Computed values

Within r2SCAN, Ba2Pt4GaSn3 (P-4m2) is found to have a N(E_F) of 0.60 per eV per atom.
LaYSn₆ (P4/mmm, No. 123) was studied in r2SCAN, where its N(E_F) equals 0.62 per eV per atom.